Q: What does r²SCAN give for CeNiSn<sub>2</sub> (Cmcm)?
A: The ⟨V<sub>Bader</sub>⟩(Ce) is 23.1 Å^3, the ⟨V<sub>Bader</sub>⟩(Ni) is 16.5 Å^3 and the ⟨V<sub>Bader</sub>⟩(Sn) is 26.4 Å^3.

Q: What does r2SCAN+rVV10 give for C<sub>11</sub>H<sub>14</sub>N<sub>4</sub>O<sub>2</sub> (P1)?
A: The ⟨V<sub>Bader</sub>⟩(C) is 9.3 Å^3, the ⟨V<sub>Bader</sub>⟩(H) is 6.0 Å^3, the ⟨V<sub>Bader</sub>⟩(O) is 13.2 Å^3 and the ⟨V<sub>Bader</sub>⟩(N) is 14.5 Å^3.

Q: What does r2SCAN+rVV10 give for CuC<sub>3</sub>NH<sub>4</sub>I (P-1)?
A: The ⟨V<sub>Bader</sub>⟩(N) is 12.8 Å^3, the ⟨V<sub>Bader</sub>⟩(H) is 6.2 Å^3, the ⟨V<sub>Bader</sub>⟩(Cu) is 14.3 Å^3, the ⟨V<sub>Bader</sub>⟩(C) is 9.1 Å^3 and the ⟨V<sub>Bader</sub>⟩(I) is 43.8 Å^3.

Task: estimate the r²SCAN result for VRuAu (P4/nmm).
Answer: ⟨V<sub>Bader</sub>⟩(V) 9.9 Å^3, ⟨V<sub>Bader</sub>⟩(Ru) 16.6 Å^3 and ⟨V<sub>Bader</sub>⟩(Au) 18.1 Å^3

Q: What does r2SCAN+rVV10 give for YZrSb2 (R-3m)?
A: The ⟨V<sub>Bader</sub>⟩(Y) is 16.6 Å^3, the ⟨V<sub>Bader</sub>⟩(Zr) is 16.5 Å^3 and the ⟨V<sub>Bader</sub>⟩(Sb) is 37.1 Å^3.

Q: What does r²SCAN give for Gd<sub>3</sub>Co<sub>2</sub>Ge<sub>3</sub> (Cmcm)?
A: The ⟨V<sub>Bader</sub>⟩(Gd) is 18.4 Å^3, the ⟨V<sub>Bader</sub>⟩(Co) is 16.4 Å^3 and the ⟨V<sub>Bader</sub>⟩(Ge) is 23.1 Å^3.

Q: What does r²SCAN give for Mg<sub>2</sub>PdCuGa<sub>4</sub> (Amm2)?
A: The ⟨V<sub>Bader</sub>⟩(Mg) is 6.4 Å^3, the ⟨V<sub>Bader</sub>⟩(Pd) is 23.5 Å^3, the ⟨V<sub>Bader</sub>⟩(Cu) is 18.2 Å^3 and the ⟨V<sub>Bader</sub>⟩(Ga) is 19.2 Å^3.

Q: What does r²SCAN give for Sr<sub>3</sub>Zn<sub>4</sub>Ga<sub>2</sub> (C2/m)?
A: The ⟨V<sub>Bader</sub>⟩(Sr) is 21.7 Å^3, the ⟨V<sub>Bader</sub>⟩(Zn) is 24.2 Å^3 and the ⟨V<sub>Bader</sub>⟩(Ga) is 27.7 Å^3.

Q: What does r²SCAN give for FeNi2 (Pnma)?
A: The ⟨V<sub>Bader</sub>⟩(Fe) is 10.4 Å^3 and the ⟨V<sub>Bader</sub>⟩(Ni) is 11.3 Å^3.

Q: What does r²SCAN give for Al<sub>2</sub>UO<sub>6</sub> (C2/m)?
A: The ⟨V<sub>Bader</sub>⟩(Al) is 3.2 Å^3, the ⟨V<sub>Bader</sub>⟩(U) is 13.8 Å^3 and the ⟨V<sub>Bader</sub>⟩(O) is 12.7 Å^3.

Task: estimate the r2SCAN+rVV10 result for BaAu<sub>2</sub>GeSe<sub>2</sub>S<sub>2</sub> (C2).
Answer: ⟨V<sub>Bader</sub>⟩(Ba) 28.4 Å^3, ⟨V<sub>Bader</sub>⟩(Au) 26.6 Å^3, ⟨V<sub>Bader</sub>⟩(Ge) 14.0 Å^3, ⟨V<sub>Bader</sub>⟩(Se) 29.6 Å^3 and ⟨V<sub>Bader</sub>⟩(S) 27.1 Å^3

Task: estimate the r2SCAN+rVV10 result for Ba3In2Te6 (C2/c).
Answer: ⟨V<sub>Bader</sub>⟩(Ba) 30.5 Å^3, ⟨V<sub>Bader</sub>⟩(In) 22.4 Å^3 and ⟨V<sub>Bader</sub>⟩(Te) 47.9 Å^3

Q: What does r²SCAN give for Th2N2Po (I4/mmm)?
A: The ⟨V<sub>Bader</sub>⟩(Th) is 21.2 Å^3, the ⟨V<sub>Bader</sub>⟩(N) is 14.3 Å^3 and the ⟨V<sub>Bader</sub>⟩(Po) is 43.4 Å^3.

Task: estimate the r2SCAN+rVV10 result for Ge<sub>2</sub>SbTe<sub>4</sub> (C2/m).
Answer: ⟨V<sub>Bader</sub>⟩(Ge) 19.2 Å^3, ⟨V<sub>Bader</sub>⟩(Sb) 25.1 Å^3 and ⟨V<sub>Bader</sub>⟩(Te) 36.8 Å^3

Task: estimate the r²SCAN result for Au<sub>2</sub>P<sub>7</sub> (C2/m).
Answer: ⟨V<sub>Bader</sub>⟩(Au) 24.6 Å^3 and ⟨V<sub>Bader</sub>⟩(P) 18.2 Å^3

Task: estimate the r²SCAN result for Y<sub>5</sub>Zn<sub>2</sub>Bi (I4/mcm).
Answer: ⟨V<sub>Bader</sub>⟩(Y) 20.3 Å^3, ⟨V<sub>Bader</sub>⟩(Zn) 32.9 Å^3 and ⟨V<sub>Bader</sub>⟩(Bi) 44.9 Å^3

Task: estimate the r²SCAN result for Sc5GaGe2 (I4/mcm).
Answer: ⟨V<sub>Bader</sub>⟩(Sc) 13.6 Å^3, ⟨V<sub>Bader</sub>⟩(Ga) 36.6 Å^3 and ⟨V<sub>Bader</sub>⟩(Ge) 28.7 Å^3

Q: What does r²SCAN give for Pd<sub>5</sub>Zn<sub>2</sub>Al (Pbam)?
A: The ⟨V<sub>Bader</sub>⟩(Pd) is 17.2 Å^3, the ⟨V<sub>Bader</sub>⟩(Zn) is 11.1 Å^3 and the ⟨V<sub>Bader</sub>⟩(Al) is 5.9 Å^3.

Q: What does r²SCAN give for CaRh<sub>2</sub>B<sub>2</sub> (Fddd)?
A: The ⟨V<sub>Bader</sub>⟩(Ca) is 13.2 Å^3, the ⟨V<sub>Bader</sub>⟩(Rh) is 19.0 Å^3 and the ⟨V<sub>Bader</sub>⟩(B) is 10.3 Å^3.

Task: estimate the r²SCAN result for Ti<sub>4</sub>MoIn<sub>3</sub> (P4/mmm).
Answer: ⟨V<sub>Bader</sub>⟩(Ti) 12.8 Å^3, ⟨V<sub>Bader</sub>⟩(Mo) 21.2 Å^3 and ⟨V<sub>Bader</sub>⟩(In) 24.8 Å^3

Q: What does r²SCAN give for YScNiPt (F-43m)?
A: The ⟨V<sub>Bader</sub>⟩(Y) is 14.1 Å^3, the ⟨V<sub>Bader</sub>⟩(Sc) is 11.2 Å^3, the ⟨V<sub>Bader</sub>⟩(Ni) is 20.2 Å^3 and the ⟨V<sub>Bader</sub>⟩(Pt) is 28.6 Å^3.

Task: estimate the r2SCAN+rVV10 result for TlBiSeS (R3m).
Answer: ⟨V<sub>Bader</sub>⟩(Tl) 29.9 Å^3, ⟨V<sub>Bader</sub>⟩(Bi) 23.1 Å^3, ⟨V<sub>Bader</sub>⟩(Se) 31.6 Å^3 and ⟨V<sub>Bader</sub>⟩(S) 27.9 Å^3

Q: What does r²SCAN give for Ti<sub>2</sub>NiSb<sub>2</sub> (P6<sub>3</sub>/mmc)?
A: The ⟨V<sub>Bader</sub>⟩(Ti) is 11.8 Å^3, the ⟨V<sub>Bader</sub>⟩(Ni) is 14.0 Å^3 and the ⟨V<sub>Bader</sub>⟩(Sb) is 27.2 Å^3.

Q: What does r2SCAN+rVV10 give for BaMgP (P4/nmm)?
A: The ⟨V<sub>Bader</sub>⟩(Ba) is 43.4 Å^3, the ⟨V<sub>Bader</sub>⟩(Mg) is 6.2 Å^3 and the ⟨V<sub>Bader</sub>⟩(P) is 40.3 Å^3.

Q: What does r²SCAN give for Sc<sub>3</sub>Au<sub>2</sub>Ga<sub>4</sub> (C2/m)?
A: The ⟨V<sub>Bader</sub>⟩(Sc) is 11.6 Å^3, the ⟨V<sub>Bader</sub>⟩(Au) is 26.9 Å^3 and the ⟨V<sub>Bader</sub>⟩(Ga) is 18.8 Å^3.

Q: What does r²SCAN give for Tb<sub>6</sub>Ni<sub>2</sub>Ga (Immm)?
A: The ⟨V<sub>Bader</sub>⟩(Tb) is 23.1 Å^3, the ⟨V<sub>Bader</sub>⟩(Ni) is 23.8 Å^3 and the ⟨V<sub>Bader</sub>⟩(Ga) is 35.1 Å^3.

Q: What does r2SCAN+rVV10 give for La<sub>4</sub>AuAsSe<sub>2</sub> (P2/m)?
A: The ⟨V<sub>Bader</sub>⟩(La) is 23.4 Å^3, the ⟨V<sub>Bader</sub>⟩(Au) is 36.4 Å^3, the ⟨V<sub>Bader</sub>⟩(As) is 35.0 Å^3 and the ⟨V<sub>Bader</sub>⟩(Se) is 33.4 Å^3.

Task: estimate the r2SCAN+rVV10 result for Sr<sub>2</sub>NiGe (R3m).
Answer: ⟨V<sub>Bader</sub>⟩(Sr) 35.7 Å^3, ⟨V<sub>Bader</sub>⟩(Ni) 22.6 Å^3 and ⟨V<sub>Bader</sub>⟩(Ge) 30.3 Å^3

Q: What does r²SCAN give for YCu<sub>2</sub>AlSi (I4mm)?
A: The ⟨V<sub>Bader</sub>⟩(Y) is 15.6 Å^3, the ⟨V<sub>Bader</sub>⟩(Cu) is 17.5 Å^3, the ⟨V<sub>Bader</sub>⟩(Al) is 10.6 Å^3 and the ⟨V<sub>Bader</sub>⟩(Si) is 20.8 Å^3.

Q: What does r2SCAN+rVV10 give for Cs2Ac2ZrSe6 (C2/m)?
A: The ⟨V<sub>Bader</sub>⟩(Cs) is 39.7 Å^3, the ⟨V<sub>Bader</sub>⟩(Ac) is 26.1 Å^3, the ⟨V<sub>Bader</sub>⟩(Zr) is 13.9 Å^3 and the ⟨V<sub>Bader</sub>⟩(Se) is 40.5 Å^3.

Q: What does r²SCAN give for TiIr<sub>6</sub>Al<sub>5</sub> (Immm)?
A: The ⟨V<sub>Bader</sub>⟩(Ti) is 8.2 Å^3, the ⟨V<sub>Bader</sub>⟩(Ir) is 22.5 Å^3 and the ⟨V<sub>Bader</sub>⟩(Al) is 4.3 Å^3.

Q: What does r²SCAN give for SrLaZn<sub>4</sub> (Imm2)?
A: The ⟨V<sub>Bader</sub>⟩(Sr) is 19.7 Å^3, the ⟨V<sub>Bader</sub>⟩(La) is 24.9 Å^3 and the ⟨V<sub>Bader</sub>⟩(Zn) is 23.2 Å^3.